Simulation summary

LaVGe3 (space group P63/mmc); r2SCAN; La-site Vzz: 0.59 ×10²¹ V/m²; ηQ(La): 0.00; magnitude of CQ(La): 2.92 MHz; highest nuclear quadrupole resonance frequency of lanthanum: 0.627 MHz; V-site Vzz: -0.56 ×10²¹ V/m²; ηQ(V): 0.00